Computed values

Al₂N₃Sc (I4̄m2) (under uniaxial strain of +2% in the [001] direction) was studied in HSE, where its calculated energy gap equals 3.58 eV.

Within HSE, Ge_Si-Zn_Si in diamond cubic elemental silicon is found to have a binding energy E_b (Fermi level at the valence band maximum, energy released on pairing) of 0.12 eV, a binding energy E_b (Fermi level in the middle of the gap, energy released on pairing) of 0.10 eV, a binding energy E_b (Fermi level at the conduction band minimum, energy released on pairing) of 0.06 eV and a binding energy E_b (neutral pair from neutral constituents, energy released on pairing) of 0.10 eV.